DFT results

| formula | case | functional | remark | (0/-) acceptor level above the valence band [eV] |
|---|---|---|---|---|
| Ti33.33O66.67 glass | aluminum-on-titanium substitution (AlTi), average over sites | r²SCAN | the same calculation in HSE06 failed its lab check; a learned potential made the glass | 0.30 |